Simulation summary

Q: What does r²SCAN+rVV10 give for C2/m Zn2V2O7(021) on P-4m2 Si3Ge(112) [diamond structure (110)]?
A: The work of separation is 1.74 J/m², the shortest distance across is 1.69 Å and the interface dipole is 0.377 eV.

Q: What does r²SCAN+rVV10 give for a NdZn(110)/La$_{2}$Zr$_{2}$O$_{7}$(110) junction (remark: this method failed a lab check: work of separation)?
A: The work of separation is 1.12 J/m².

Task: estimate the r²SCAN+rVV10 result for a Bi$_{2}$Se$_{3}$O$_{10}$(110)/CaF$_{2}$(111) junction.
Answer: work of separation 0.342 J/m², shortest distance across 2.18 Å and interface dipole 0.405 eV

Q: What does r²SCAN+rVV10 give for an IrO$_{2}$(101)/MnIr(101) junction?
A: The work of separation is 3.59 J/m², the shortest distance across is 1.83 Å and the contact potential is 0.37 eV.

Task: estimate the r²SCAN+rVV10 result for an Ir(100)/MoO$_{3}$(100) junction (remark: this method failed a lab check: work of separation).
Answer: work of separation 1.26 J/m²

Task: estimate the r²SCAN+rVV10 result for a ThSe(100)/Pt$_{6}$Si$_{5}$(001) junction.
Answer: work of separation 2.64 J/m², shortest distance across 2.77 Å and contact potential -2.54 eV

Task: estimate the r²SCAN+rVV10 result for a TiNiSn(110)/Sb$_{2}$Se$_{3}$(100) junction.
Answer: work of separation 1.74 J/m², shortest distance across 2.29 Å and interface dipole -0.38 eV

Task: estimate the r²SCAN+rVV10 result for Cmc21 K2S3(010) on P-1 HfZrO4(001) [baddeleyite (001)].
Answer: work of separation 0.946 J/m², shortest distance across 2.57 Å and interface dipole -0.693 eV

Task: estimate the r²SCAN+rVV10 result for Fd-3m CoAl2O4(100) on Fd-3m Ge(100).
Answer: work of separation 1.65 J/m², shortest distance across 1.85 Å and interface dipole 1.31 eV

Q: What does r²SCAN+rVV10 give for a Lu(0001)/Y$_{2}$C(0001) junction?
A: The work of separation is 2.17 J/m², the shortest distance across is 3.36 Å and the contact potential is -0.341 eV.

Task: estimate the r²SCAN+rVV10 result for the NbB(010)/Au(001) interface.
Answer: work of separation 3.77 J/m², work of adhesion (at most twice the metal's surface energy) 2.79 J/m², contact angle 0 degrees and spacing 1.97 Å

Q: What does r²SCAN+rVV10 give for a MgO(100)/Cu$_{2}$ZnSiS$_{4}$(010) junction?
A: The work of separation is 0.35 J/m², the shortest distance across is 2.82 Å and the interface dipole is -0.20 eV.

Q: What does r²SCAN+rVV10 give for a Gd$_{3}$BiO$_{3}$(100)/Ge(110) junction, coincidence cell 3?
A: The work of separation is 1.19 J/m², the shortest distance across is 2.86 Å and the interface dipole is -1.20 eV.

Q: What does r²SCAN+rVV10 give for Fd-3m ZrMo2(100) on Pm-3m KNiF3(100) (remark: this method failed a lab check: work of separation)?
A: The work of separation is 2.22 J/m².

Q: What does r²SCAN+rVV10 give for a LaSeF(10$\bar{1}$0)/CuAlTe$_{2}$(001) junction?
A: The work of separation is 0.31 J/m², the shortest distance across is 3.20 Å and the interface dipole is 0.01 eV.

Q: What does r²SCAN+rVV10 give for a GaP(110)/BaSiN$_{2}$(010) junction?
A: The work of separation is 0.440 J/m², the shortest distance across is 3.56 Å and the interface dipole is 2.39 eV.

Q: What does r²SCAN+rVV10 give for a BaS(100)/SrSe(100) junction, coincidence cell 2?
A: The work of separation is 0.335 J/m², the shortest distance across is 3.35 Å and the interface dipole is -0.332 eV.

Task: estimate the r²SCAN+rVV10 result for a CaSc$_{2}$O$_{4}$(100)/GaS(0001) junction.
Answer: work of separation 0.332 J/m², shortest distance across 2.92 Å and interface dipole -0.0854 eV

Q: What does r²SCAN+rVV10 give for Fm-3m Ca(111) on C2/m Lu2Si2O7(110) (remark: this method failed a lab check: work of separation)?
A: The work of separation is 1.08 J/m².

Task: estimate the r²SCAN+rVV10 result for a HoHg(110)/Ba$_{2}$OTe(001) junction, coincidence cell 2 (remark: this method failed a lab check: work of separation).
Answer: work of separation 0.657 J/m²

Task: estimate the r²SCAN+rVV10 result for a Fe(110)/BP(110) junction, coincidence cell 2 (remark: this method failed a lab check: work of separation).
Answer: work of separation 3.42 J/m²

Q: What does r²SCAN+rVV10 give for a Bi$_{2}$Se$_{3}$O$_{10}$(11$\bar{1}$)/AgAlTe$_{2}$(110) junction?
A: The work of separation is 0.52 J/m² and the shortest distance across is 1.79 Å.

Task: estimate the r²SCAN+rVV10 result for the SnO2-terminated BaSnO$_{3}$(001)/Bi(0001) interface (remark: this method failed a lab check: a work of adhesion's change between two substrates).
Answer: work of separation 0.74 J/m² and contact angle 0 degrees

Task: estimate the r²SCAN+rVV10 result for a LiI(110)/CsS(101) junction, coincidence cell 2.
Answer: work of separation 0.484 J/m², shortest distance across 2.35 Å and interface dipole 2.67 eV